First-principles data

monoclinic Mn2Se3 (C2/m, No. 12) by r2SCAN => theoretical insulating-spin bandgap 1.02 eV
orthorhombic AlZnBa (Cmcm, No. 63), (0 1 0) surface, top layer Ba, then Zn by r2SCAN+rVV10 => E_surf 0.2 J/m²